Computed values

| formula | symmetry | system | experimental value | method | average κL at 300 K [W/mK] | κL (⊥ c, 300 K) [W/mK] | c-axis phonon thermal conductivity κph at T = 300 K [W/mK] | isotropic average of the lattice thermal conductivity tensor at 300 K in the absence of isotopic disorder [W/mK] |
|---|---|---|---|---|---|---|---|---|
| ordered Sc₀.₅Al₀.₅N | P4̄m2, tetragonal | (001) in-plane biaxial strain of +1% | - | PET-OMat-S+D3(BJ) (machine-learned potential) | 89.64 | 103.5 | 62.00 | 89.72 |
| wurtzite ZnO | P63mc | +2% uniaxial strain along [11-20] | unstrained ZnO (P63mc): thermal conductivity 54 W/(m K) (single crystal, along c, 300 K); unstrained ZnO (wurtzite, P63mc): thermal conductivity 0.54 W/(cm K) (approximate value), thermal conductivity 60 W/(m K) (in the basal plane) | PET-OMat-S (machine-learned potential) | 43.77 | 41.35 | 48.60 | 47.58 |